We ran rev-vdW-DF2 on Sr2Bi2ICl (P21/m) and found that its total magnetic moment per formula unit is 0.00 μB.